DFT results

tetragonal strontium molybdate was studied in rVV10, where its formation energy equals -2.8 eV per atom. In the lab, it shows a formation enthalpy of -370 kcal/mol (298 K). Within SCAN, HfAg2Cs2Se4 in #21 is found to have a formation energy of -1.1 eV per atom. Within r²SCAN+rVV10, C18H16BrNO4 in #4 is found to have a formation energy of -0.2 eV per atom. Ti36GaO18 in #156 was studied in DFT-r2SCAN, where its formation energy equals -1.9 eV per atom. Within DFT-r2SCAN, Pd2VTe4 in C2/m is found to have a formation energy of -0.4 eV per atom. Cu2BS3 in #36 was studied in DFT-r2SCAN, where its formation energy equals -0.4 eV per atom. Within rVV10, As2Sb2S3 in #166 is found to have a formation energy of -0.1 eV per atom. Sr5PbTe6 in P-31m was studied in WC (remark: doubtful: it includes the strain energy of another functional's geometry), where its formation energy equals -1.4 eV per atom. ZnSc2S4 in Fd-3m was studied in r²SCAN0, where its formation energy equals -2.0 eV per atom. Ti2Bi5O12 in #12 was studied in DFT-r2SCAN, where its formation energy equals -1.9 eV per atom. SnAg3Mg4 in #166 was studied in DFT-r2SCAN, where its formation energy equals -0.2 eV per atom. NpS2O8 in #12 was studied in r²SCAN+U, where its formation energy equals -2.0 eV per atom. Within DFT-r2SCAN, BaNi2Sn in Pmmn is found to have a formation energy of -0.3 eV per atom. Within r²SCAN+rVV10, Ga2CuAg2 in #107 is found to have a formation energy of 0.0 eV per atom. Within DFT-r2SCAN, Mn4V3Ta in #47 is found to have a formation energy of -0.1 eV per atom. Within DFT-r2SCAN, AuRh8B5 in #12 is found to have a formation energy of -0.3 eV per atom.